According to r2SCAN+rVV10 with HSE06 band edges, the F_Te defect in monoclinic Ga2InTe3 (space group No. 12) (Wyckoff 4i, x = 0.47, y = 0, z = 0.68, growth conditions giving the defect its lowest formation energy) (remark: further charges may be stable) has a charge-state +1 formation energy (E_F at the VB maximum) of 0.70 eV, a charge-state 0 formation energy (E_F at the VB maximum) of 1.33 eV and a charge-state -1 formation energy (E_F at the VB maximum) of 1.85 eV.
According to r2SCAN with HSE06 band edges, the Ti_i defect in orthorhombic Sn7TiO16 (space group No. 71) (optimal growth conditions for forming the defect) (remark: further charges may be stable) has a charge-state +4 formation energy (E_F at the VB maximum) of -6.56 eV, a charge-state +3 formation energy (E_F at the VB maximum) of -4.58 eV, a charge-state +2 formation energy (E_F at the VB maximum) of -1.64 eV and a charge-state 0 formation energy (E_F at the VB maximum) of 5.06 eV.
According to r2SCAN with HSE06 band edges, N on O's site in Ba8In8O19 (space group Cm) (site 4b at 0.22 0.11 0.26, in the growth that favours it most) has a charge-state 0 formation energy (E_F at the VB maximum) of 2.67 eV and a charge-state -1 formation energy (E_F at the VB maximum) of 4.02 eV.
According to r2SCAN with HSE06 band edges, the V_Sn defect in monoclinic SnRhS (space group No. 14) (optimal growth conditions for forming the defect) has a charge-state +2 formation energy (E_F at the VB maximum) of 2.96 eV, a charge-state +1 formation energy (E_F at the VB maximum) of 2.81 eV, a charge-state 0 formation energy (E_F at the VB maximum) of 2.57 eV, a charge-state -1 formation energy (E_F at the VB maximum) of 2.79 eV, a charge-state -2 formation energy (E_F at the VB maximum) of 3.36 eV and a charge-state -3 formation energy (E_F at the VB maximum) of 4.04 eV.
According to r2SCAN+rVV10 with HSE06 band edges, the V_Se defect in tetragonal InCuGeSe4 (space group No. 82) (optimal growth conditions for forming the defect) has a charge-state +2 formation energy (E_F at the VB maximum) of 1.44 eV, a charge-state +1 formation energy (E_F at the VB maximum) of 2.14 eV, a charge-state 0 formation energy (E_F at the VB maximum) of 1.66 eV, a charge-state -1 formation energy (E_F at the VB maximum) of 3.06 eV and a charge-state -2 formation energy (E_F at the VB maximum) of 4.58 eV.
At the r2SCAN with HSE06 band edges level, the Li_i defect in orthorhombic Ca4CN4 (space group No. 62) (optimal growth conditions for forming the defect) shows a charge-state +1 formation energy (E_F at the VB maximum) of -0.41 eV.
According to r2SCAN+rVV10 with HSE06 band edges, the Tb_Y defect in cubic ZnY2Se4 (space group No. 227) (optimal growth conditions for forming the defect) has a charge-state 0 formation energy (E_F at the VB maximum) of 0.11 eV.
According to r2SCAN with HSE06 band edges, the V_O defect in tetragonal HfBa2O4 (space group No. 139) (Wyck. 4e, frac. coords 0 0 0.16, defect's lowest-energy growth limit) (remark: further charges may be stable) has a charge-state +2 formation energy (E_F at the VB maximum) of -5.94 eV, a charge-state +1 formation energy (E_F at the VB maximum) of -3.13 eV and a charge-state 0 formation energy (E_F at the VB maximum) of 1.01 eV.